First-principles data

Ta8Re in I4/mmm by DFT-r2SCAN → unit-cell volume 316.6 Å³, number of formula units Z 2
GaNi₃ in I4/mmm by HISS → cell volume (Z = 2) 87.45 Å³
Mg3ZnO4 in P-43m by PBE+D3(BJ) → unit cell volume 97.58 Å³, number of formula units Z 1, volume per atom 12.20 Å³
Ag₂AsCuSe₄ in C2 by DFT-PBEsol → cell volume V (Z = 2) 379.1 Å³
F₂₃Mn₈Rb₇ in Amm2 by PBE0 → cell volume V (Z = 2) 1224 Å³
AsIn₃NSb in Cm by PET-OMAD-S (machine-learned potential) → volume of the conventional unit cell 304.9 Å³, number of formula units Z 2
L11 CoPt in R3̄m by DFT-PBEsol (remark: not the ground state) → unit cell volume (hexagonal axes) 78.05 Å³, number of atoms in the cell 6, volume per atom 13.01 Å³
Al₈RhTa₂Ti in Pmm2 by DFT-PBEsol → cell volume (12 atoms) 183.8 Å³, volume per atom 15.31 Å³
Hf4CAs in I41md by MS0 → cell volume 462.7 Å³, number of formula units Z 4
CaLiN₄ in P4/mmm by DFT-r2SCAN → cell volume 69.72 Å³, number of formula units Z 1
C₂HfTa₂ in Immm by DFT-r2SCAN → unit cell volume (Z = 2) 136.8 Å³
C₂GeSi in R3m by PBE+D3(BJ) → conventional cell volume (hexagonal axes, 12 atoms) 182.8 Å³, volume per atom 15.23 Å³
TiW2Sn in P4/nmm by DFT-r2SCAN → unit cell volume 150.1 Å³, number of atoms in the cell 8
Mg₂O₇Zn₅ in R3m by PET-OMAD-S+D3(BJ) (machine-learned potential) → conventional cell volume (hexagonal axes, Z = 3) 488.0 Å³, volume per atom 11.62 Å³
Y4Zr4BiSb3 in Amm2 by PET-OMat-S (machine-learned potential) → cell volume (Z = 2) 616.4 Å³
hexagonal Na3P in P63/mmc by DFT (LDA) → unit cell volume (8 atoms) 175.5 Å³
BaBAsO5 in P3121 by DFT-HSE06 → cell volume 331.2 Å³, number of atoms in the cell 24, volume per atom 13.80 Å³
Rb2WO4 in C2/m by DFT-r2SCAN → cell volume V (28 atoms) 572.0 Å³, volume per atom 20.43 Å³
lawrencite (Cl₂Fe) in R3̄m by MS2 → unit cell volume (hexagonal axes, 9 atoms) 207.9 Å³
BiKO₆Pb₂ in C2/m by r2SCAN+rVV10 → unit-cell volume 388.8 Å³, number of formula units Z 2
MoPt₁₀W in C2/m by DFT-PBEsol → unit cell volume 360.9 Å³, number of formula units Z 2
K₂LiNaSeTe in I2₁2₁2₁ by PET-MAD-S 1.6 (machine-learned potential) → volume of the unit cell 711.3 Å³, number of formula units Z 4
α-PbO2-type O₂Sn in Pbcn by DFT-r2SCAN → unit cell volume (Z = 4) 142.3 Å³
6H-BaO₃Ru in P6₃/mmc by DFT-r2SCAN → conventional cell volume 403.5 Å³, number of atoms in the cell 30, volume per atom 13.45 Å³
CrMo₄ in I4/m by DFT-r2SCAN → unit cell volume (Z = 2) 148.9 Å³, volume per atom 14.89 Å³
As₄In₄TeZn in I4̄ by DFT-r2SCAN → cell volume (20 atoms) 569.8 Å³
Bi₅LaS₈ in Pm by r2SCAN+rVV10 → unit cell volume 374.2 Å³, number of formula units Z 1, volume per atom 26.73 Å³
AuAl in Pnma by r2SCAN-L → volume of the unit cell 139.8 Å³, number of formula units Z 4, volume per atom 17.48 Å³
KMnF3 in P4/mmm by PET-OMat-S (machine-learned potential) → volume of the conventional unit cell 77.46 Å³, number of formula units Z 1
Hf₂S₂Se₄Zr in P3m1 by PET-OMat-S+D3(BJ) (machine-learned potential) → unit-cell volume (Z = 1) 210.9 Å³
Ba2TiO4 in I4/mmm by DFT-PBEsol → cell volume V 211.1 Å³, number of atoms in the cell 14
F₈Hg₂InK in P1̄ by DFT-r2SCAN → unit cell volume 179.6 Å³, number of atoms in the cell 12